r²SCAN with HSE06 band edges gives a vacant O site in cubic MgCd3O4 (space group P-43m, no. 215) (in the growth that favours it most) (remark: further charges may be stable) a formation energy with the Fermi level at midgap of -0.27 eV.

r²SCAN with HSE06 band edges gives substitutional P on the N site in triclinic Sr5Mo2N7 (space group P-1, no. 2) (site 2i at 0.03 0.55 0.82, in the growth that favours it most) a formation energy with the Fermi level at midgap of 0.64 eV.

r²SCAN with HSE06 band edges gives H in an interstitial position in cubic strontium dinitrate (Sr(NO3)2) (space group Pa-3, no. 205) (in equilibrium with the phases into which the crystal would decompose) (remark: further charges may be stable) a formation energy with the Fermi level at midgap of 2.57 eV.

r²SCAN+rVV10 with HSE06 band edges predicts that substitutional I on the Te site in rhombohedral RhGeTe3 (space group R-3, no. 148) (in the growth that favours it most) has a formation energy with the Fermi level at midgap of 1.70 eV.